First-principles data

intermetallic Cu2Au5Ga2 (C2/m) by r2SCAN => stiffness coefficient c11 163 GPa, stiffness coefficient c12 92.7 GPa, stiffness coefficient c13 91.9 GPa, stiffness coefficient c22 174 GPa, stiffness coefficient c23 120 GPa, stiffness coefficient c33 169 GPa
barium chromium oxide (Ba2CrO4) (I4/mmm) by PBEsol => lowest optical phonon frequency at Γ (imaginary shown as negative) 102.3 cm-1